Calculated properties

* trigonal Sc6Sb2SeBr6 [P-31m]: r2SCAN, for the best-conducting or the mean polarisation (remark: above a zero of ε1 at 1.68 eV that is too damped to count) energy of the first plasmon for the polarisation of highest conductivity or averaged over polarisations 17.06 eV
* Li4GeO4 [Cmcm], (111) surface, ending in O over Li and 2 Li, from the bulk band edges: HSE06 surface ionization energy 7.06 eV
* orthorhombic BaK4Si3O9 [Ama2]: r2SCAN formation energy -2.75 eV/atom
* orthorhombic hafnium oxide (HfO2) [Pca21], strontium on the hafnium site neighboring a hydrogen interstitial defect: HSE06 (remark: the host may rearrange around Sr_Hf–H_i(+1)) transition level (+/-) above Ev 1.05 eV, transition level (+/-) below Ec 5.04 eV
* tetragonal Fe4Ti2GeSb [P4/mmm]: r2SCAN modulus of rigidity (G) 92 GPa, elastic modulus (E) 225 GPa
* monoclinic La2SiO5(010) with a tetragonal HgCdTe2(100) [zincblende (110)] overlayer: r2SCAN+rVV10 separation work 0.70 J m⁻², shortest interfacial contact distance 2.25 Å, interfacial dipole 1.27 eV
* Nb2PtAu [I4/mmm]: PBEsol volume per atom 16.4 Å³/atom
* monoclinic CoFe3V [P21/m]: r2SCAN + spin-orbit coupling net spin magnetization 1.58 T
* B2S2O9 [C2], +1.5% biaxial strain in the (001) plane: HSE06+D3 computed band gap 9.17 eV
* Sc3NiAl3Si2 [P-62m]: vdW-DF2 formation energy -0.64 eV/atom
* EuH2 [Pnma]: HSE06 ε_inf 5.30, refractive index (RI) 2.30, refractive index anisotropy (Δn) 0.091, below-gap reflectance 0.156, electronic polarizability 5.64 Å³ per formula unit
* NaBaBr3 [Pnma], (010) surface: r2SCAN γ_surf 0.28 J m⁻²
* non-crystalline silicon zirconium lanthanum oxynitride (Zr/(Si+Zr+La) = 0.19, La/(Si+Zr+La) = 0.15, N/(N+O) = 0.16): r2SCAN+rVV10 (remark: a learned potential made the glass) mean Born effective charge (BEC) on lanthanum atoms 4.05 e, mean Born effective charge (BEC) on nitrogen atoms -2.38 e, mean Born effective charge (BEC) on oxygen atoms -2.00 e, mean Born effective charge (BEC) on silicon atoms 3.34 e, mean Born effective charge (BEC) on zirconium atoms 4.59 e
* trigonal Nb10Si6C [P-31m]: r2SCAN (remark: without LO-TO splitting) ω_max(Γ) 563 cm⁻¹
* orthorhombic Mo5W3 [Amm2]: r2SCAN volume-specific absorption cross-section σ_abs/V of a small sphere in H₂O (400–700 nm) 9.3 μm²/μm³, volume-specific absorption cross-section σ_abs/V of a small sphere in H₂O (700–1350 nm) 5.0 μm²/μm³
* orthorhombic CuCsS4(010) slab [P212121], S termination above CuS, from the bulk band edges: HSE06 surface electron affinity (EA) 2.71 eV